First-principles data

compound	space group	functional	result
KMn(CO3)2	P-1	r2SCAN+U	volume of the unit cell (Z = 1) 122.7 Å³
WRu2Co	Pmm2	DFT-HSE06	unit-cell volume 104.1 Å³; number of atoms in the cell 8
RbK2Cl3	P-3m1	DFT-PBEsol	volume of the conventional unit cell 191.7 Å³; number of formula units Z 1
KEuAu2Al2	Cm	PET-OMat-S (machine-learned potential)	conventional cell volume 292.1 Å³; number of formula units Z 2
SnSO	Imma	DFT-PBEsol	unit cell volume (Z = 8) 443.1 Å³; volume per atom 18.46 Å³
Cd2TeS	Pmc21	DFT-r2SCAN	conventional cell volume 479.8 Å³; number of atoms in the cell 16
NbSi5C6	P3m1	GFN1-xTB (tight binding)	volume of the conventional unit cell (12 atoms) 140.4 Å³
AlGa2PAs2	I-4m2	DFT-HSE06	conventional cell volume (Z = 2) 264.8 Å³; volume per atom 22.07 Å³
ZnHgSe2	P3m1	DFT-r2SCAN	conventional cell volume (8 atoms) 208.1 Å³
CsCl-type HfCo	-	DFT-PBEsol	unit cell volume 30.22 Å³; number of atoms in the cell 2; volume per atom 15.11 Å³
Sc4N2Se3	C2/m	DFT-HSE06	unit-cell volume 342.8 Å³; number of formula units Z 2
As2O2Te	I4/mmm	DFT (LDA)	cell volume (10 atoms) 151.6 Å³